First-principles data

C15 YFe2 (space group Fd-3m) by r2SCAN meta-GGA -> total spin moment per formula unit 3.65 μB
bismuth oxide (Bi2O3) (space group P4_2) by r2SCAN meta-GGA -> total spin moment per formula unit 0.00 μB
Mn2O6SnTi (space group R3) by r2SCAN meta-GGA -> net moment per formula unit 0.00 μB
Ge2O6Ti (space group Cmmm) by r2SCAN meta-GGA -> net magnetic moment 0.00 μB/formula unit
Cs2KNi3RhTe6 (space group R-3m) by r2SCAN+rVV10 -> total magnetic moment 0.00 μB/formula unit
C20H14MnS10 (space group P-1) by CAM-B3LYP (remark: another spin order may be lower) -> net moment per formula unit 3.00 μB
CoNi4Y (space group Cmmm) by revPBE -> net moment 2.73 μB/formula unit
CsAu (space group F-43m) by DFT (PBE) -> total magnetic moment 0.00 μB/formula unit
B2C8HgN8 (space group P-3m1) by r2SCAN+rVV10 -> net magnetic moment per formula unit 0.00 μB
CeCl4I2Li2 (space group C2/m) by r2SCAN+rVV10 -> magnetic moment 0.00 μB per formula unit
BSiTi2 (space group P6_3/mmc) by r2SCAN meta-GGA -> total spin moment per formula unit 0.00 μB
H5LiNaNi (space group Pmmm) by r2SCAN meta-GGA -> net moment 0.00 μB/formula unit